DFT results

When the point defect P_i in 4H-SiC (space group P6_3mc) is calculated with r2SCAN with HSE06 band edges (remark: further charges may be stable), the emission FWHM at 300 K for hole capture in charge state -1 is 0.50 eV.